Calculated properties

## niobium monosulfide (NbS) (P6_3/mmc), initially wurtzite
PBEsol+DMFT results
Sommerfeld constant: 6.006 mJ/(mol K²)

## Rh2NiCu4 (I4/mmm), cell parameters taken from Rh2NiZn4
PBEsol+DMFT results
Sommerfeld constant: 40.439 mJ/(mol K²)

## CoNi (C2/m), (001) surface, 15.1 Å film
PBEsol+DMFT results
Sommerfeld constant: 49.12 mJ/(mol K²)

## CoNiSn4 (R-3m)
PBEsol+DMFT results
Sommerfeld constant: 7.218 mJ/(mol K²)

## VRh (P4/mmm)
PBEsol+DMFT results
Sommerfeld constant: 7.350 mJ/(mol K²)

## RhSn (P6_3/mmc)
PBEsol+DMFT results
Sommerfeld constant: 1.806 mJ/(mol K²)

## ScNiCu (I4mm)
PBEsol+DMFT results
Sommerfeld constant: 6.147 mJ/(mol K²)

## LaCoP (I4_1md)
PBEsol+DMFT results
Sommerfeld constant: 11.652 mJ/(mol K²)

## Mo2N (I41/amd)
PBEsol+DMFT results
Sommerfeld constant: 6.501 mJ/(mol K²)

## Ru9Al (P-6m2), cell parameters taken from Ru9Co
PBEsol+DMFT results
Sommerfeld constant: 19.96 mJ/(mol K²)

## Ni3Cu (C2/m)
PBEsol+DMFT results
Sommerfeld constant: 56.56 mJ/(mol K²)

## Ni3Al2Si (P4/mmm)
PBEsol+DMFT results
Sommerfeld constant: 4.770 mJ/(mol K²)

## Ni3Sn-type MoRh3
PBEsol+DMFT results
Sommerfeld constant: 9.148 mJ/(mol K²)

## MoCuAl4 (I4/mmm)
PBEsol+DMFT results
Sommerfeld constant: 2.244 mJ/(mol K²)

## ordered Hf0.25Zr0.25Ti0.5Ge0.5Si1.5 (C2)
PBEsol+DMFT results
Sommerfeld constant: 2.823 mJ/(mol K²)

## A15 Mo3Sn (Pm-3n)
PBEsol+DMFT results
Sommerfeld constant: 6.404 mJ/(mol K²)

## WNb4 (P-1)
PBEsol+DMFT results
Sommerfeld constant: 14.130 mJ/(mol K²)

## PrMnSi (P4/nmm)
PBEsol+DMFT results
Sommerfeld constant: 27.525 mJ/(mol K²)

## TiIrAl4 (Cmmm)
PBEsol+DMFT results
Sommerfeld constant: 16.218 mJ/(mol K²)

## Ni2Cu7Sn3 (P3m1)
PBEsol+DMFT results
Sommerfeld constant: 9.41 mJ/(mol K²)

## L10 CoPt, +1% strain applied along the [001] axis
PBEsol+DMFT results
Sommerfeld constant: 45.90 mJ/(mol K²)

## MoTiSiC3 (P3m1)
PBEsol+DMFT results
Sommerfeld constant: 7.236 mJ/(mol K²)

## Ta2NbSi2 (P4/mbm)
PBEsol+DMFT results
Sommerfeld constant: 8.110 mJ/(mol K²)

## Ti3InN (Pm-3m)
PBEsol+DMFT results
Sommerfeld constant: 14.590 mJ/(mol K²)

## ZrIrNiAl (F-43m)
PBEsol+DMFT results
Sommerfeld constant: 6.860 mJ/(mol K²)

## TiNbMoAl5 (P4/mmm)
PBEsol+DMFT results
Sommerfeld constant: 11.592 mJ/(mol K²)

## MoWN2 (P-6m2), 1 + 1 superlattice
PBEsol+DMFT results
Sommerfeld constant: 5.640 mJ/(mol K²)

## IrRh2Co3Ni2 (C2/m)
PBEsol+DMFT results
Sommerfeld constant: 109.92 mJ/(mol K²)

## CoSeS (P213), (001) surface, 8.3 Å film
PBEsol+DMFT results
Sommerfeld constant: 12.339 mJ/(mol K²)

## Fe2AlSi (110) surface (P4/mmm), film thickness 3.9 Å
PBEsol+DMFT results
Sommerfeld constant: 62.08 mJ/(mol K²)

## Y6MoSb2 (10-10) surface (P-62m), film thickness 7.0 Å
PBEsol+DMFT results
Sommerfeld constant: 10.062 mJ/(mol K²)

## Pd2Au (C2/c)
PBEsol+DMFT results
Sommerfeld constant: 12.297 mJ/(mol K²)